Computed values

Within MACE-MPA-0 (machine-learned potential), SrYZn4 (space group Immm) is found to have a cell volume (12 atoms) of 272.8 Å³.